First-principles data

compound & method & work of separation [J/m²] & shortest distance across [Å] & contact potential [eV] \\
\hline
hafnium nitride (100) [Fm-3m] on top of chromium monoboride (010) [Cmcm] & r2SCAN+rVV10 & 3.19 & 2.13 & -2.06 \\